Simulation summary

crystal; symmetry; functional; result
Ca4Bi2Te; I-42d, tetragonal; r2SCAN shifted to the HSE06 gap with spin–orbit coupling; "computed onset–gap separation (E_onset − E_gap) 0.13 eV; direct absorption edge (α = 10 μm⁻¹) 1.73 eV; direct absorption coefficient at 589 nm 25 per μm; limiting efficiency of a 0.5-micrometre-thick solar cell based on the direct absorption spectrum 29.8 %"
CoGeTe; Pbca, orthorhombic; r2SCAN shifted to the HSE06 gap; "computed onset–gap separation (E_onset − E_gap) 0.30 eV; direct absorption edge (α = 10 μm⁻¹) 1.59 eV; direct absorption coefficient at 589 nm 37 per μm; limiting efficiency of a 0.5-micrometre-thick solar cell based on the direct absorption spectrum 20.6 %"
BaSrZnN2; I4mm, tetragonal; r2SCAN shifted to the HSE06 gap; "computed onset–gap separation (E_onset − E_gap) 0.16 eV; direct absorption edge (α = 10 μm⁻¹) 2.49 eV; limiting efficiency of a 0.5-micrometre-thick solar cell based on the direct absorption spectrum 25.7 %"
Ag2PdCl4; Cmce; r2SCAN shifted to the HSE06 gap; "computed onset–gap separation (E_onset − E_gap) 0.22 eV; direct absorption edge (α = 10 μm⁻¹) 3.10 eV; direct absorption coefficient at 589 nm 0.00 per μm; limiting efficiency of a 0.5-micrometre-thick solar cell based on the direct absorption spectrum 10.7 %"